Calculated properties

Co2IrPd6Pt in P4/mmm, interstitial H
functional: r2SCAN meta-GGA
interstitial hydrogen binding energy: 0.26 eV
volume change on inserting one H atom: 2.6 Å³
decrease in total magnetic moment on adding one H atom: 1.38 μB

Hf<sub>6</sub>N<sub>5</sub> in C2/m, hydrogen interstitial
functional: r2SCAN meta-GGA
interstitial hydrogen binding energy: 0.15 eV
volume change on inserting one H atom: 0.0 Å³
net cell magnetic moment change ΔM for one added H atom: 0.00 μB

TiWC2 in P4/mmm, interstitial H
functional: r2SCAN meta-GGA
interstitial hydrogen binding energy: -1.60 eV
volume change on inserting one H atom: 5.0 Å³
net cell magnetic moment change ΔM for one added H atom: 0.00 μB

CaMgSn in Pnma, hydrogen interstitial
functional: r2SCAN meta-GGA
interstitial hydrogen binding energy: -0.28 eV
volume change on inserting one H atom: 2.9 Å³
net cell magnetic moment change ΔM for one added H atom: 0.00 μB

Pt<sub>3</sub>Cu<sub>4</sub>Be<sub>16</sub>Ge in R3m, hydrogen interstitial
functional: r2SCAN meta-GGA
interstitial hydrogen binding energy: -1.07 eV
volume change on inserting one H atom: 3.9 Å³
net cell magnetic moment change ΔM for one added H atom: 0.00 μB